At the r2SCAN+U level, Cu2 O6 Te1 Zn1 (C2/c) shows an E above hull of 48 meV/atom, a density of 5.50 g/cm³ and an energy of formation including the spin-orbit interaction of -1.115 eV atom⁻¹. According to r2SCAN+rVV10, Ce1 Cl7 Na3 (Cm) has an E above hull of 40 meV/atom, a cohesive energy of 3.71 eV atom⁻¹ and a density of 2.71 g/cm³. At the r2SCAN+rVV10 level, Bi1 Mg1 (P2$_1$2$_1$2$_1$) shows an E above hull of 71 meV/atom, a cohesive energy of 2.37 eV atom⁻¹, a density of 6.52 g/cm³ and an energy of formation including the spin-orbit interaction of -0.164 eV atom⁻¹. At the r²SCAN level, Ga1 H5 Li2 (I4$_1$/amd) shows an E above hull of 31 meV/atom, a cohesive energy of 2.42 eV atom⁻¹ and a density of 1.77 g/cm³. At the r2SCAN+rVV10 level, C5H11N2O5P (P-1) shows an E above hull of 112 meV/atom, a cohesive energy of 4.57 eV atom⁻¹ and a density of 1.63 g/cm³. According to r²SCAN, Au1 In5 S8 (F-43m) has an E above hull of 22 meV/atom, a cohesive energy of 3.47 eV atom⁻¹, a density of 5.33 g/cm³ and an energy of formation including the spin-orbit interaction of -0.675 eV atom⁻¹. At the r2SCAN+rVV10 level, C$_{18}$H$_{16}$N$_2$S$_3$ (C2/c) shows an E above hull of 165 meV/atom, a cohesive energy of 5.01 eV atom⁻¹ and a density of 1.51 g/cm³. At the r2SCAN+U level, B7 Br1 Cr3 O13 (F-43c) shows an E above hull of 0.0 meV/atom and a density of 3.86 g/cm³. At the r²SCAN level, Ba2 Nd1 O6 Ru1 (C2/m) (remark: 4f levels left out) shows an E above hull of 0.0 meV/atom, a density of 6.65 g/cm³ and a M$_{tot}$ (excl. 4f) of 0.00 μB per formula unit. According to r2SCAN+U, Ag1 F6 Fe1 Pb1 (P4$_2$nm) has an E above hull of 42 meV/atom, a density of 5.56 g/cm³ and an energy of formation including the spin-orbit interaction of -2.226 eV atom⁻¹. According to r2SCAN+rVV10, Bi2 O4 Sr1 (R-3m) has an E above hull of 72 meV/atom, a cohesive energy of 4.47 eV atom⁻¹, a density of 7.08 g/cm³ and an energy of formation including the spin-orbit interaction of -1.727 eV atom⁻¹. Measurements on Bi2 O4 Sr1 (C2/m) find a density of 7.392 g/cm³ (from XRD lattice parameters). At the r2SCAN+rVV10 level, Ba1 Hf1 Te3 (Pnma) shows an E above hull of 0.0 meV/atom, a cohesive energy of 4.72 eV atom⁻¹, a density of 6.98 g/cm³ and an energy of formation including the spin-orbit interaction of -1.429 eV atom⁻¹. At the r²SCAN level, Ag1 Bi1 F5 (C2/c) shows an E above hull of 124 meV/atom, a cohesive energy of 3.30 eV atom⁻¹, a density of 5.41 g/cm³ and an energy of formation including the spin-orbit interaction of -1.855 eV atom⁻¹. At the r²SCAN level, SrBi4Ti4O15 (Cmc21) shows an E above hull of 3 meV/atom, a cohesive energy of 5.54 eV atom⁻¹, a density of 7.34 g/cm³ and an energy of formation including the spin-orbit interaction of -2.449 eV atom⁻¹. In experiments on it, the density is 7.4456 g/cm³ (orthorhombic, four-layer bismuth layer structure, ceramic, X-ray density, X-ray diffraction). According to r2SCAN+U, Ba3 Ni1 O9 Ru2 (P-3m1) has an E above hull of 11 meV/atom and a density of 6.97 g/cm³. At the r2SCAN+U level, double perovskite Ca$_2$CrMoO$_6$ shows an E above hull of 5 meV/atom and a density of 4.76 g/cm³. At the r2SCAN+rVV10 level, H1 S1 Se1 Ta1 (R3m) shows an E above hull of 1 meV/atom, a cohesive energy of 5.05 eV atom⁻¹, a density of 7.57 g/cm³ and an energy of formation including the spin-orbit interaction of -0.929 eV atom⁻¹. According to r2SCAN+rVV10, K2La2USe6 (C2/m) has an E above hull of 49 meV/atom, a cohesive energy of 4.87 eV atom⁻¹, a density of 4.79 g/cm³ and an energy of formation including the spin-orbit interaction of -1.914 eV atom⁻¹. At the r2SCAN+U level, Co2 F8 K1 Sc1 (C2/m) shows an E above hull of 96 meV/atom and a density of 3.34 g/cm³. According to r2SCAN+U, CaMg30CoO32 (P4/mmm) has an E above hull of 17 meV/atom and a density of 3.67 g/cm³. At the r2SCAN+rVV10 level, Br4 P2 (P-1) shows an E above hull of 17 meV/atom, a cohesive energy of 2.50 eV atom⁻¹ and a density of 3.46 g/cm³. According to r2SCAN+rVV10, C$_{22}$H$_{16}$Cl$_2$CuN$_8$O$_8$ (P-1) has an E above hull of 538 meV/atom, a cohesive energy of 4.83 eV atom⁻¹ and a density of 1.88 g/cm³. According to r2SCAN+rVV10, Ca2 Cl2 O2 (C2/m) has an E above hull of 41 meV/atom, a cohesive energy of 4.62 eV atom⁻¹ and a density of 2.64 g/cm³. At the r²SCAN level, ordered Ba$_{0.5}$Ca$_{0.5}$ZrO$_3$ (P4/mmm) shows an E above hull of 98 meV/atom, a cohesive energy of 6.75 eV atom⁻¹ and a density of 5.27 g/cm³.